DFT results

crystal, space group, system, functional, remark, result
Mn13Ge2, No. 2, -, r2SCAN, "metallic, and in good metals electrons carry most of the heat", "ratio of bulk modulus to shear modulus 1.86; longitudinal speed of sound 4.63 km/s; transverse acoustic velocity 2.59 km/s; average elastic wave velocity v_m 2.88 km/s; Debye temperature 349 K; κ_ph,min 0.90 W/m-K"
K4Cu3(HAsO4)2(AsO4)2, No. 14, -, r2SCAN+U, -, closest H–O contact distance 1.04 Å; closest As–O contact distance 1.65 Å; closest Cu–O contact distance 1.87 Å; closest K–O contact distance 2.63 Å
GaSe, P-6m2, -, rev-vdW-DF2, -, total magnetic moment per atom 0.00 μ_B/atom
MnCr2SnO6, No. 146, -, r2SCAN+U, -, energy above the convex hull 81 meV atom⁻¹; theoretical density 5.78 g cm⁻³; ΔE_f with SOC -2.143 eV atom⁻¹
FrNiAlF6, No. 74, at 600 K, r2SCAN+U, -, lattice thermal conductivity 1.4 W/m-K; lattice thermal conductivity without isotope scattering 1.4 W/m-K; κ_ph with boundary scattering for 100 nm grains 1.3 W/m-K; lattice thermal diffusivity 0.51 mm²/s; heat capacity at constant volume (C_v) 2.72 MJ/(m³ K); specific-heat-weighted anharmonic phonon linewidth in percent of frequency 5.9
stannite Cu2CdSiTe4, -, V_Te defect, HSE06, -, (0/-1) CTL above the VBM 1.00 eV; (0/-1) CTL below the CBM 0.29 eV; (-1/-2) CTL above the VBM 1.07 eV; (-1/-2) CTL below the CBM 0.22 eV
Ca6In2NF, No. 225, -, r2SCAN, -, R(450 nm) 40 %; R(550 nm) 27 %; R(633 nm) 29 %; R(650 nm) 28 %
TaCoNi6, No. 123, -, r2SCAN, -, E_form -0.13 eV atom⁻¹
V2Pd3, No. 139, -, PET-MAD-S 1.6 (machine-learned potential), -, lowest optical phonon frequency at Γ (imaginary shown as negative) 89.68 cm^-1
Sr2ZrF8, I-42m, -, r2SCAN, -, mean atoms-in-molecules (AIM) basin volume for Sr 17.4 Å^3; mean atoms-in-molecules (AIM) basin volume for Zr 9.3 Å^3; mean atoms-in-molecules (AIM) basin volume for F 15.7 Å^3
Y4Ru3Pd, No. 123, -, r2SCAN, "metallic, and in good metals electrons carry most of the heat", "κ_e (Wiedemann–Franz, 300 K) 100 W/m-K; ratio of bulk modulus to shear modulus 2.50; longitudinal speed of sound 4.68 km/s; transverse acoustic velocity 2.39 km/s; average elastic wave velocity v_m 2.68 km/s; Debye temperature 294 K; κ_ph,min 0.72 W/m-K"
C7H8O2S, No. 2, -, r2SCAN+rVV10, -, C 2p orbital occupancy per atom 2.7; occupied C 2p band center relative to the valence band maximum -5.13 eV; H 1s orbital occupancy per atom 0.6; occupied H 1s band center relative to the valence band maximum -5.45 eV; O 2p orbital occupancy per atom 4.4; occupied O 2p band center relative to the valence band maximum -3.91 eV